Computed values

When ScClI2 (space group C2/m) is calculated with LDA, the volume per atom is 32.8 Å^3/atom.
When FeRuIrGe (space group F-43m) is calculated with r²SCAN, the absorption cross section per unit volume of a small sphere in water from 400 to 700 nm is 8.8 μm²/μm³ and the absorption cross section per unit volume of a small sphere in water from 700 to 1350 nm is 3.5 μm²/μm³.
When Rb2LiFeF6 (space group Fm-3m) is calculated with r2SCAN+U and HSE06, the ω_LO,max is 512 cm-1.
When WC(10-10) (P-6m2) on top of AlGaAs2(001) (P-4m2) [zincblende (100)] is calculated with r2SCAN+rVV10 (remark: this method failed a lab check: work of separation), the W_sep is 1.37 J m-2.
We ran r2SCAN+D3(BJ) on C9H9NO2 (space group P-1) (ε_biax = -1.2% in the (001) plane) and found that its strain-induced change in total energy is 0.201 meV per atom and its mean in-plane stress σ_∥ (positive = tensile) is -0.349 GPa.
We ran MACE-MPA-0 (machine-learned potential) on Be2Hg3S4Se (space group Imm2) and found that its volume per atom is 21.9 Å^3/atom.
When ZrNiPtZn (space group F-43m) is calculated with r²SCAN, the Zr 4d partial density of states at the Fermi level per eV per Zr atom is 0.54, the Ni 3d partial density of states at the Fermi level per eV per Ni atom is 0.44, the Pt 5d partial density of states at the Fermi level per eV per Pt atom is 0.22 and the Zn 3d partial density of states at the Fermi level per eV per Zn atom is 0.007.
We ran r²SCAN on the (11-20) ZnBeSiO4 surface (space group R3) and found that its specific surface energy is 1.40 J m-2.
When Cs3Sr2PuO6 (space group C2/m) is calculated with r2SCAN+U, the theoretical VBM–CBM gap is 1.88 eV.
We ran PET-OMat-S (machine-learned potential) on MoTaNb2W4 (space group C2/m) (remark: without LO-TO splitting) and found that its highest optical phonon frequency at Γ is 277 cm-1.
When SrLaAuTe3 (space group Cmcm) is calculated with r2SCAN+rVV10, the second-order elastic constant C11 is 82.6 GPa, the second-order elastic constant C12 is 30.4 GPa, the second-order elastic constant C13 is 18.1 GPa, the second-order elastic constant C22 is 58.6 GPa, the second-order elastic constant C23 is 29.1 GPa and the second-order elastic constant C33 is 67.7 GPa.
When Fe3Pt2Ni7 (space group P-4m2) is calculated with GGA-PBEsol, the elastic modulus C13 is 186.9 GPa, the elastic modulus C33 is 322.4 GPa, the elastic modulus C44 is 138.5 GPa, the maximum atom-resolved spin moment is 2.967 Bohr magnetons and the ν_VRH is 0.303.
When La4GeAs2Te (space group P2/m) is calculated with r2SCAN+rVV10, the density of states at the Fermi level with spin-orbit coupling is 0.16 per eV per atom.
When the (11-1) P4S10 surface (space group P-1) is calculated with r2SCAN+D4, the specific surface energy is 0.11 J m-2.
We ran r²SCAN on AgVO3 (space group P21/m) and found that its frequency of the highest phonon mode is 915 cm-1, its highest long-wavelength LO phonon frequency ω_LO is 911 cm-1, its average phonon wavenumber is 343 cm-1, its Debye temperature θ_D from the average phonon frequency is 659 K, its width of the widest forbidden frequency range between phonon bands is 52 cm-1 and its E_ZPE is 63.8 meV per atom.
When Mn2B (space group I4/mcm) (under 8 GPa pressure) is calculated with HSE12s (remark: without LO-TO splitting), the highest optical phonon frequency at Γ is 552 cm-1.
We ran r2SCAN shifted to the HSE06 gap on Sr5PbO6 (space group C2/m) and found that its long-wavelength refractive index is 2.03, its ε_inf is 4.12, its refractive index at a wavelength of 589 nm is 2.10, its double refraction at long wavelengths is 0.002, its birefringence Δn at 589 nm is 0.003 and its V-number is 21.
When IrPt4Zn5 (space group P4/mmm) is calculated with r²SCAN, the width of the hyperbolic frequency range is 0.00 eV and the mean imaginary part of the interband dielectric function from 800 to 2500 nm is 26.
We ran HSE on the (010) Ba2RuO2Se2 surface (space group C2/m) (10.0 Å thick) (remark: doubtful: it includes the strain energy of another functional's geometry) and found that its specific surface energy is 0.63 J m-2.
When delafossite ScCuO2 (space group R-3m) (uniaxial strain ε = -0.8% along [1-100]) is calculated with r2SCAN+D3(BJ)-ATM (remark: without LO-TO splitting), the highest optical phonon frequency at Γ is 708 cm-1.
We ran r²SCAN on TiNbIn2 (space group P4/mmm) and found that its shortest In–In distance is 2.95 angstrom and its NN Ti–Nb separation is 2.95 angstrom.
We ran r2SCAN+rVV10 on cubic antiperovskite Sr3SbN and found that its formation enthalpy is -1.17 eV atom⁻¹.
We ran r²SCAN on Sc2Ir3Al (space group Cmmm) and found that its scandium electric field gradient (V_zz) is 0.34 ×10²¹ V/m², its (V_xx − V_yy)/V_zz at the Sc site is 0.26, its magnitude of the Sc quadrupole coupling constant is 1.80 MHz, its highest Sc NQR frequency is 0.383 MHz, its aluminum electric field gradient (V_zz) is 0.87 ×10²¹ V/m² and its (V_xx − V_yy)/V_zz at the Al site is 0.89.
We ran r2SCAN+U on SrNi2TeO6 (space group R3) and found that its electron density-of-states effective mass is 0.38 m0, its N_C (300 K) is 6e+18 per cm³, its energy distance to the next-lowest conduction band with the same spin orientation is 1.04 eV, its energy of the opposite-spin conduction band minimum above the CBM is 0.01 eV, its effective mass (holes) is 11 m0 and its m*_DOS,h is 12 m0.
We ran r2SCAN+rVV10 with HSE06 band edges on the H_{i} defect in wurtzite InP (space group P63mc) (in the growth regime where the defect forms most readily) and found that its formation energy E_f of the defect with charge +1 for a Fermi level at the top of the valence band is 0.96 eV and its formation energy E_f of the defect with charge -1 for a Fermi level at the top of the valence band is 3.23 eV.
When LiSrBiS3 (space group P21/m) is calculated with HSE, the theoretical E_g (direct) is 2.60 eV, the theoretical band gap in the presence of spin-orbit coupling is 1.88 eV and the theoretical E_g^dir (with SOC) is 1.92 eV.
We ran MACE-MPA-0 (machine-learned potential) on ScPtNiZn (space group I-4m2) and found that its elastic modulus C44 is 79.17 GPa, its ν_VRH is 0.352, its longitudinal sound velocity v_l (polycrystalline) is 4.562 km/s, its transverse wave speed c_T in a polycrystalline solid is 2.179 km/s and its Debye temperature (elastic) is 295.5 K.
We ran r2SCAN+U on Tutton's salt K2Fe(SO4)2·6H2O and found that its per-atom electron population of the occupied K(3p) states is 6.0, its mean energy of the filled potassium 3p states measured from the valence band edge is -12.98 eV, its per-atom electron population of the occupied Fe(3d) states is 6.2, its mean energy of the filled iron 3d states measured from the valence band edge is -3.06 eV, its per-atom electron population of the occupied H(1s) states is 0.4 and its mean energy of the filled hydrogen 1s states measured from the valence band edge is -8.83 eV.
We ran r2SCAN+rVV10 on NiHfSnS3 (space group Cmcm) and found that its per-atom electron population of the occupied S(3p) states is 4.6 and its mean energy of the filled sulfur 3p states measured from the valence band edge is -4.38 eV.
We ran vdW-DF-cx on Co4Ni (space group Immm) and found that its electronic DOS in a window of about ±0.2 eV centered on the Fermi energy is 1.102 states/eV per atom, its spin polarization near E_F is -71.20 % and its maximum atom-resolved spin moment is 1.586 Bohr magnetons.
When the (10-11) Y2CoRu3 surface (space group R-3m) (terminated by half a layer of Ru, with Y beneath) is calculated with r²SCAN, the outward relaxation of surface Ru atoms relative to the slab center is -0.33 angstrom.
When the Cr_{i}–Ga_{Si} pair in diamond cubic Si is calculated with HSE, the association energy (Fermi energy at the valence band edge, > 0 is attractive) is 0.86 eV, the association energy (Fermi energy at mid-gap, > 0 is attractive) is 0.60 eV, the association energy (Fermi energy at the conduction band edge, > 0 is attractive) is 0.60 eV and the association energy (neutral defects, > 0 is attractive) is 1.73 eV.